{"formula": "orthorhombic iron aluminum vanadium silicide Fe₆Al₃V₂Si", "sg": "Cmmm, #65", "xc": "PBEsol", "unit cell volume [Å³]": 265.9, "number of atoms in the cell": 24}
{"formula": "tetragonal CuHg₂BS₄", "sg": "I4̄, #82", "xc": "r2SCAN", "unit cell volume [Å³]": 308.6, "number of formula units Z": 2, "volume per atom [Å³]": 19.29}
{"formula": "W4C3", "sg": "R3m", "xc": "r2SCAN", "unit cell volume (hexagonal axes, Z = 3) [Å³]": 235.5, "volume per atom [Å³]": 11.22}
{"formula": "orthorhombic lead cadmium sulfide PbCd₂S₃", "sg": "Imm2, #44", "xc": "r2SCAN", "unit cell volume (12 atoms) [Å³]": 340.8}
{"formula": "fcc Pt", "xc": "PBEsol", "unit cell volume (4 atoms) [Å³]": 60.08, "volume per atom [Å³]": 15.02}
{"formula": "monoclinic magnesium mercury cadmium sulfide MgHgCd₂S₄", "sg": "Cm, #8", "xc": "MACE-MPA-0 (machine-learned potential)", "unit cell volume [Å³]": 411.2, "number of atoms in the cell": 16, "volume per atom [Å³]": 25.70}
{"formula": "Y4Ga3Au", "sg": "Cm", "xc": "PET-OMAD-S (machine-learned potential)", "unit cell volume [Å³]": 370.6, "number of formula units Z": 2}
{"formula": "SrO2", "sg": "Cmcm", "xc": "MACE-MPA-0 (machine-learned potential)", "remark": "doubtful: it relaxed to a cell whose proportions differ from the given one's by over 8%", "unit cell volume (Z = 4) [Å³]": 209.7}